DFT results

At the r²SCAN+rVV10 level, monoclinic Tl4SbBr7 [C2/m, no. 12] shows a volume of the unit cell of 844.8 Å³ and a number of formula units Z of 2. At the DFT (PBE) level, Ca2MgTeO6 [P21/c] shows a conventional cell volume (Z = 2) of 241.8 Å³. At the PW91 level, cubic caesium iodide shows a conventional cell volume (2 atoms) of 101.0 Å³ and a volume per atom of 50.48 Å³. According to r²SCAN+rVV10, α-BaZn2As2 [Pnma, no. 62] has a cell volume (Z = 4) of 455.8 Å³.